Within DFT-r2SCAN, ScZn6Zr3 in P21/m is found to have a worst-axis ρ0λ of 38.2 ×10⁻¹⁶ Ω m².

WAl14 in P42/mnm was studied in DFT-r2SCAN, where its worst-axis ρ0λ equals 19.2 ×10⁻¹⁶ Ω m².